RPBE run on tetragonal BaNb₇O₉ in P4/mmm, #123, (001) facet (remark: on the BaO side of (001), O next to Ba, H to O) finished: DFT-RPBE energy of side-by-side H₂O dissociation products = -1.06 eV